Simulation summary

| Crystal | Space group | Theory | Result |
|---|---|---|---|
| ReSrKH9 | Pnma | r2SCAN | conventional cell volume 517.9 Å³; number of formula units Z 4 |
| Ba2SbI | R-3m | r2SCAN+rVV10 | cell volume V (hexagonal axes) 542.3 Å³; number of formula units Z 3; volume per atom 45.19 Å³ |
| AuK5O2Te | P4/mmm | HSE03+SOC | unit cell volume (9 atoms) 270.9 Å³ |
| C16H14N2O4S | P-1 | r2SCAN+rVV10 | unit cell volume (74 atoms) 714.1 Å³ |
| HgSr | Cmcm | MACE-MPA-0 (machine-learned potential) | unit cell volume 276.7 Å³; number of atoms in the cell 8; volume per atom 34.58 Å³ |
| CoIr2W | Cmcm | r2SCAN | unit cell volume 216.9 Å³; number of formula units Z 4 |
| Heusler InAg2Tm | - | r2SCAN | conventional cell volume (Z = 4) 336.0 Å³ |
| GaSnSbS4 | I-4m2 | PET-MAD-S 1.6 (machine-learned potential) | conventional cell volume (14 atoms) 311.2 Å³; volume per atom 22.23 Å³ |